When ZrHf<sub>2</sub>GeN<sub>4</sub>O<sub>2</sub> in P4mm (2 + 2 superlattice) is calculated with DFT-PBEsol, the D(E) averaged from about 0.4 eV below to about 0.4 eV above E<sub>F</sub> is 0.060 states/eV per atom. When neutral interstitial Co (Co<sub>i</sub>) in Ga<sub>5</sub>CoU in P4/mmm (28-atom cell) is calculated with rVV10, the D(E) averaged from about 0.4 eV below to about 0.4 eV above E<sub>F</sub> is 0.936 states/eV per atom, the DOS spin polarization near E<sub>F</sub> is 29.23 % and the maximum site-projected spin moment is 1.490 μB. We ran LAK on IrPd<sub>2</sub>CoGe<sub>8</sub> in C2 and found that its D(E) averaged from about 0.4 eV below to about 0.4 eV above E<sub>F</sub> is 0.278 states/eV per atom. When Ba incorporated on the Sr sublattice (Ba<sub>Sr</sub>) (site 2 of 2) in Al<sub>3</sub>ZnSr<sub>2</sub> in Cm (1 in 8) is calculated with N12, the D(E) averaged from about 0.4 eV below to about 0.4 eV above E<sub>F</sub> is 0.471 states/eV per atom. When the neutral Fe vacancy (V<sub>Fe</sub>) in a sheet of Pd<sub>2</sub>FeO<sub>6</sub> (36-atom cell) is calculated with DFT (LDA), the D(E) averaged from about 0.4 eV below to about 0.4 eV above E<sub>F</sub> is 0.517 states/eV per atom, the DOS spin polarization near E<sub>F</sub> is -66.77 %, the net spin magnetic moment per cell is 10.19 μB and the maximum site-projected spin moment is 1.974 μB. When Pt<sub>6</sub>Mg<sub>5</sub>Ca in Cmmm is calculated with DFT (r2SCAN), the D(E) averaged from about 0.4 eV below to about 0.4 eV above E<sub>F</sub> is 0.229 states/eV per atom. We ran r2SCAN+D3(BJ)-ATM on Pd incorporated on the Cu sublattice (Pd<sub>Cu</sub>) in In<sub>4</sub>CuAg in Fmmm (1 in 4) and found that its D(E) averaged from about 0.4 eV below to about 0.4 eV above E<sub>F</sub> is 0.363 states/eV per atom. When RhCoNb<sub>6</sub> in Pm-3 is calculated with DFT (LDA), the D(E) averaged from about 0.4 eV below to about 0.4 eV above E<sub>F</sub> is 0.997 states/eV per atom.